{"compound": "orthorhombic ordered Mg₀.₅Cd₀.₅Te", "space_group": "Pmn2₁, No. 31", "system": "Cd on the Te site", "method": "HSE06", "remark": "further charges may be stable", "charge-state transition level (2+/0) referenced to the VBM [eV]": 1.34, "charge-state transition level (2+/0) under the CBM [eV]": 1.01, "charge-state transition level (0/-) referenced to the VBM [eV]": 2.11, "charge-state transition level (0/-) under the CBM [eV]": 0.24}
{"compound": "orthorhombic ZnBeTe₂", "space_group": "Pmn2₁, No. 31", "system": "N substitutional on Te, 2a site at (0, 0.39, 0.27)", "method": "r2SCAN+rVV10 with HSE06 band edges", "charge-state transition level (0/-) referenced to the VBM [eV]": 0.06, "charge-state transition level (0/-) under the CBM [eV]": 2.56}
{"compound": "trigonal potassium fluorogermanate", "system": "S substitutional on F", "method": "HSE06", "remark": "further charges may be stable", "charge-state transition level (3+/+) referenced to the VBM [eV]": 2.44, "charge-state transition level (3+/+) under the CBM [eV]": 6.30, "charge-state transition level (+/0) referenced to the VBM [eV]": 3.77, "charge-state transition level (+/0) under the CBM [eV]": 4.97, "charge-state transition level (0/-) referenced to the VBM [eV]": 5.44, "charge-state transition level (0/-) under the CBM [eV]": 3.30}
{"compound": "orthorhombic ordered Hg₀.₅Cd₀.₅S", "space_group": "Pna2₁, No. 33", "system": "interstitial H", "method": "HSE06", "charge-state transition level (+/0) referenced to the VBM [eV]": 1.32, "charge-state transition level (+/0) under the CBM [eV]": 0.00}
{"compound": "a-Hf–Si–N–O (18.2 at.% Hf, 18.2 at.% Si, 18.2 at.% N and 45.5 at.% O)", "system": "interstitial B, average over sites", "method": "HSE06", "remark": "this method failed its lab check in oxides; a learned potential made the glass", "charge-state transition level (3+/2+) referenced to the VBM [eV]": 2.92, "charge-state transition level (3+/2+) under the CBM [eV]": 1.46, "charge-state transition level (2+/+) referenced to the VBM [eV]": 1.86, "charge-state transition level (2+/+) under the CBM [eV]": 2.52, "charge-state transition level (3+/+) referenced to the VBM [eV]": 2.39, "charge-state transition level (3+/+) under the CBM [eV]": 1.99}
{"compound": "trigonal tellurium", "space_group": "P3₁21, No. 152", "system": "Sb on a lattice site", "method": "HSE06", "charge-state transition level (0/-) referenced to the VBM [eV]": 0.00}
{"compound": "chalcopyrite AgAlSe2", "space_group": "I-42d", "system": "Mg on Al's site", "method": "r2SCAN with HSE06 band edges", "charge-state transition level (0/-) referenced to the VBM [eV]": 0.18, "charge-state transition level (0/-) under the CBM [eV]": 2.13}
{"compound": "M'-yttrium tantalate", "system": "O-site vacancy, Wyckoff site 4g, x = 0.27, y = 0.44, z = 0.99", "method": "HSE06", "remark": "further charges may be stable", "charge-state transition level (2+/0) referenced to the VBM [eV]": 3.75, "charge-state transition level (2+/0) under the CBM [eV]": 1.92, "charge-state transition level (0/-) referenced to the VBM [eV]": 5.02, "charge-state transition level (0/-) under the CBM [eV]": 0.66, "charge-state transition level (-/2-) referenced to the VBM [eV]": 5.31, "charge-state transition level (-/2-) under the CBM [eV]": 0.37}
{"compound": "ZrNBr", "space_group": "R-3m", "system": "N vacancy", "method": "HSE06", "remark": "further charges may be stable", "charge-state transition level (3+/2+) referenced to the VBM [eV]": 0.45, "charge-state transition level (3+/2+) under the CBM [eV]": 1.92, "charge-state transition level (2+/+) referenced to the VBM [eV]": 0.85, "charge-state transition level (2+/+) under the CBM [eV]": 1.52}
{"compound": "monoclinic LaCuS₂", "space_group": "P2₁/c, No. 14", "system": "Mg substitutional on La", "method": "HSE06", "charge-state transition level (+/-) referenced to the VBM [eV]": 0.29, "charge-state transition level (+/-) under the CBM [eV]": 1.90}
{"compound": "cubic La₃Cu₃Bi₄", "space_group": "I4̄3d, No. 220", "system": "Cu interstitial", "method": "DD-RSH-CAM", "charge-state transition level (+/0) referenced to the VBM [eV]": 0.30, "charge-state transition level (+/0) under the CBM [eV]": 0.00}
{"compound": "rhombohedral Lu₃ScO₆", "space_group": "R3̄, No. 148", "system": "Zr substitutional on Lu", "method": "DD-RSH-CAM", "charge-state transition level (2-/3-) referenced to the VBM [eV]": 7.28, "charge-state transition level (2-/3-) under the CBM [eV]": 0.03}